Task: estimate the PBEsol result for H₄La₄S₂SeTe (C2/m, No. 12) ((001) plane strained biaxially by +2.4%).
Answer: lowest zone-centre optic mode frequency (negative when imaginary) 79.32 cm⁻¹, mean high-frequency relative permittivity 8.405 and n_∞ (orientational average) 2.899

Task: estimate the HSE06 result for SiTi₂ (I4/mcm, No. 140).
Answer: lowest zone-centre optic mode frequency (negative when imaginary) 145.7 cm⁻¹

Task: estimate the r2SCAN result for AlNbO₄ (Cmmm, No. 65).
Answer: lowest zone-centre optic mode frequency (negative when imaginary) -62.05 cm⁻¹

Q: What does PBEsol give for AlB₃GaN₅ (R3m, No. 160) (P = 20 GPa)?
A: The lowest zone-centre optic mode frequency (negative when imaginary) is 111.0 cm⁻¹.

Task: estimate the rev-vdW-DF2 result for Bi2S2Te (C2/m) (+0.75% uniaxial strain along [100]).
Answer: lowest zone-centre optic mode frequency (negative when imaginary) 46.23 cm⁻¹

Task: estimate the N12 result for CdBe3S3Te (R3m).
Answer: lowest zone-centre optic mode frequency (negative when imaginary) 92.94 cm⁻¹

Task: estimate the PBEsol result for Ba₂InZn (Fm3̄m, No. 225).
Answer: lowest zone-centre optic mode frequency (negative when imaginary) 59.43 cm⁻¹

Q: What does PBEsol give for α-Zn2V2O7 (C2/c)?
A: The lowest zone-centre optic mode frequency (negative when imaginary) is 72.23 cm⁻¹, the mean high-frequency relative permittivity is 4.476 and the n_∞ (orientational average) is 2.116.